When Ni1 Sb1 Y1 [#216] is calculated with PBE0, the unit-cell volume (Z = 4) is 251.9 Å³.
When rutile-type ZrO$_{2}$ is calculated with LDA, the unit-cell volume (6 atoms) is 74.49 Å³.
When Au1 In1 Pd1 Sn1 [#156] is calculated with PBEsol, the unit-cell volume is 83.23 Å³ and the number of formula units Z is 1.
When Ce1 I6 Mg1 [#162] is calculated with r²SCAN+rVV10, the unit-cell volume (8 atoms) is 329.4 Å³.